DFT results

compound; symmetry; theory; result
In1 Sr2; I4/mmm; r²SCAN; "share of sunlight that a flat surface absorbs 35 %; plasmonic quality −ε1/ε2 at 555 nm 1.22; reflectance at 555 nm 61 %; transmittance of daylight through a film 10 nm thick 59 %; contrast of the reflectance between polarisations at 555 nm 19 points; ratio of the second-greatest to the greatest of the three principal plasma energies 0.98"
D03 tricopper antimonide; -; r²SCAN; "share of sunlight that a flat surface absorbs 35 %; plasmonic quality −ε1/ε2 at 555 nm 0.34; reflectance at 555 nm 68 %; transmittance of daylight through a film 10 nm thick 10 %; contrast of the reflectance between polarisations at 555 nm 0 points; ratio of the second-greatest to the greatest of the three principal plasma energies 1"
B2 Ir2 Na1; Fddd; r²SCAN; "share of sunlight that a flat surface absorbs 53 %; plasmonic quality −ε1/ε2 at 633 nm 0.00; reflectance at 633 nm 44 %; transmittance of daylight through a film 10 nm thick 28 %; contrast of the reflectance between polarisations at 633 nm 16 points; mean ε2 of the transitions between bands from 800 to 2500 nm 13.6"
MgPd2In2; P-3m1; r²SCAN; "share of sunlight that a flat surface absorbs 35 %; plasmonic quality −ε1/ε2 at 633 nm 0.32; reflectance at 633 nm 42 %; transmittance of daylight through a film 10 nm thick 43 %"
Mg3 Pd1; Fm-3m; r²SCAN; "share of sunlight that a flat surface absorbs 26 %; plasmonic quality −ε1/ε2 at 633 nm 0.00; reflectance at 633 nm 41 %; transmittance of daylight through a film 10 nm thick 23 %; contrast of the reflectance between polarisations at 633 nm 0 points; ratio of the second-greatest to the greatest of the three principal plasma energies 1"
PaRu3C; Pm-3m; r²SCAN; "share of sunlight that a flat surface absorbs 47 %; plasmonic quality −ε1/ε2 at 633 nm 0.00; reflectance at 633 nm 48 %; transmittance of daylight through a film 10 nm thick 19 %"
Al2 Mg1 Pd4 Si1; P4/mmm; r²SCAN; "share of sunlight that a flat surface absorbs 29 %; plasmonic quality −ε1/ε2 at 800 nm 5.32; reflectance at 800 nm 92 %; transmittance of daylight through a film 10 nm thick 60 %; contrast of the reflectance between polarisations at 800 nm 5 points"
Ga2 Li2 Zn1; R-3m; r²SCAN; "share of sunlight that a flat surface absorbs 28 %; plasmonic quality −ε1/ε2 at 250 nm 1.98; reflectance at 250 nm 74 %; transmittance of daylight through a film 10 nm thick 17 %; contrast of the reflectance between polarisations at 250 nm 0 points"